{"compound": "monoclinic AlGaN4ScY", "space_group": "Cm, No. 8", "method": "PBEsol", "conventional cell volume (Z = 2) [Å³]": 182.0}
{"compound": "tetragonal As2CuGa3Te2", "space_group": "P-4m2, No. 115", "method": "HSE06", "unit-cell volume (8 atoms) [Å³]": 201.5}